First-principles data

Task: estimate the r2SCAN+U result for WMoF6 (space group P21/c).
Answer: magnetic moment 0.00 μB per formula unit

Task: estimate the DFT (r2SCAN) result for Li2Pt3Ge (space group P-3m1).
Answer: magnetic moment 0.00 μB per formula unit

Task: estimate the DFT (r2SCAN) result for La2NiVO6 (space group R-3) (remark: not the ground state).
Answer: magnetic moment 3.0 μB per formula unit

Q: What does DFT (r2SCAN) give for Nb3Ag (space group Cmmm)?
A: The magnetic moment is 0.00 μB per formula unit.

Task: estimate the r2SCAN+rVV10 result for Mn4SnTe2 (space group I4/mmm).
Answer: magnetic moment 0.00 μB per formula unit

Task: estimate the DFT (r2SCAN) result for Sc3SiTe2 (space group P-3m1).
Answer: magnetic moment 0.00 μB per formula unit

Task: estimate the hybrid DFT (HSE06) result for BaSrNiF6 (space group P3m1) (remark: another spin order may be lower).
Answer: magnetic moment 2.00 μB per formula unit

Task: estimate the HSE06+D3 result for PbHgS2 (space group C2).
Answer: magnetic moment 0.00 μB per formula unit

Q: What does r2SCAN+rVV10 give for Tl2SiTe3 (space group P-1)?
A: The magnetic moment is 0.00 μB per formula unit.

Q: What does DFT (r2SCAN) give for Ca2BeSi2O7 (space group P-421m)?
A: The magnetic moment is 0.00 μB per formula unit.

Q: What does DFT (r2SCAN) give for Ca4TiN4 (space group P-1)?
A: The magnetic moment is 0.00 μB per formula unit.

Q: What does DFT (r2SCAN) give for HgIn2O4 (space group Fd-3m)?
A: The magnetic moment is 0.00 μB per formula unit.